{"compound": "monoclinic Cu2HgSnSTe3", "space_group": "Cm", "method": "MACE-MPA-0 (machine-learned potential)", "conventional cell volume [Å³]": 460.7, "number of atoms in the cell": 16}
{"compound": "rhombohedral K2TlAsF6", "space_group": "R3", "method": "MS-PBEl", "conventional cell volume (hexagonal axes) [Å³]": 611.0, "number of formula units Z": 3}